| Compound | Space group | System | Theory | Remark | Result |
|---|---|---|---|---|---|
| copper gallium chloride CuGaCl4 | P-42c | mobile holes (h⁺) | r²SCAN with spin–orbit coupling | The holes are so heavy that they may hop rather than move in bands, which the calculation assumes | Seebeck coefficient at 300 K and a carrier concentration of 1e+18 cm⁻³ 753 μV K⁻¹; Seebeck coefficient at 300 K and a carrier concentration of 1e+19 cm⁻³ 554 μV K⁻¹; Seebeck coefficient at 300 K and a carrier concentration of 1e+20 cm⁻³ 358 μV K⁻¹; Seebeck coefficient at 300 K and a carrier concentration of 1e+21 cm⁻³ 178 μV K⁻¹ |
| W3Mo4Cr intermetallic | P4/mmm | - | DFT-r2SCAN | - | theoretical VBM–CBM gap 0.00 eV |
| rhombohedral AgScO2 (01-12)/cubic Si (110) interface | - | - | r²SCAN+rVV10 with HSE06 band edges | - | VBO (AgScO2 relative to Si) -2.13 eV; CBO (AgScO2 relative to Si) 0.28 eV |
| rubidium potassium sulfide RbKS | F-43m | - | DFT-PBEsol | - | lowest optical phonon frequency at Γ (imaginary shown as negative) 104.0 cm-1; relative permittivity εr (electronic contribution, averaged over directions) 3.220; direction-averaged lattice contribution to the thermal conductivity at 300 K 1.947 W/(m K); Tr(κL)/3 at 300 K with zero isotopic mass variance 1.952 W/(m K); directionally averaged long-wavelength refractive index 1.794; birefringence Δn (ne − no) 0.000 |